IrCo2Mo2Si4 (space group No. 8) was studied in BEEF-vdW (remark: doubtful: it includes the strain energy of another functional's geometry), where its alloy formation enthalpy from the Imm2 parent compounds Mo2Co3Si4 and Mo2Ir3Si4 equals 20.13 meV per atom.